First-principles data

With r²SCAN, we obtain for a neutral O vacancy in Ca3Ga3TaSi2O14 (P321) (site 6g at 0.08 0.23 0.24, O-rich) a unrelaxed formation energy of 5.83 eV and a change of net moment of 0.0 μB.
Calculations on a neutral O vacancy in HfZrO4 (P-1) (site 2i at 0.05 0.76 0.98, O-rich) with r²SCAN yield a unrelaxed formation energy of 6.70 eV and a change of net moment of 0.0 μB.
With r²SCAN, we obtain for a neutral N vacancy in Ba3FeN3 (No. 176) (N-rich limit) a unrelaxed formation energy of 2.66 eV and a change of net moment of 1 μB.
With r²SCAN, we obtain for a neutral Al vacancy in Al7BN8 (No. 8) (Wyck. 4b, frac. coords. 0.34 0.24 0.17, Al-rich environment) a unrelaxed formation energy of 9.62 eV and a change of net moment of 1 μB.
With r²SCAN, we obtain for a neutral Ba vacancy in witherite (barium carbonate) (No. 62) (Ba-rich limit) a unrelaxed formation energy of 11.15 eV.
Calculations on a neutral B vacancy in Ta3B4 (No. 71) (Wyckoff 4i, x = 0, y = 0, z = 0.44, boron-rich growth) with r²SCAN yield a unrelaxed formation energy of 0.93 eV and a change of net moment of 0.0 μB.
Calculations on a neutral Ga vacancy in Ga2SiTe (No. 122) (Ga-rich limit) with r2SCAN+rVV10 yield a unrelaxed formation energy of 3.00 eV.
With r²SCAN, we obtain for a neutral Se vacancy in Ag2CdSiSeS3 (Cm) (Se-rich) a unrelaxed formation energy of 3.43 eV and a change of net moment of 0.0 μB.
Calculations on a neutral O vacancy in orthorhombic perovskite strontium zirconium oxide (No. 62) (4c site (0.48, 0.25, 0.57), under O-rich conditions) with r²SCAN yield a unrelaxed formation energy of 7.15 eV and a change of net moment of 0.0 μB.